Calculated properties

Compound & Symmetry & Theory & Calculated lowest direct bandgap [eV] \\
\hline
cubic Ba$_{2}$CaTeO$_{6}$ & Fm$\bar{3}$m & HSE06 & 5.22 \\